When tetragonal bismuth niobium oxide Bi3NbO5 (I4mm, no. 107) is calculated with r2SCAN+rVV10, the density is 8.22 g/cm³, the energy above competing phases is 204 meV/atom, the cohesive energy is 4.80 eV/atom and the states at Fermi level is 0.10 per eV per atom. We ran r2SCAN+rVV10 on monoclinic barium tin sulfide Ba6Sn7S20 (C2/c, no. 15) and found that its band centre from the valence band top (filled shells, S 3p) is -1.73 eV.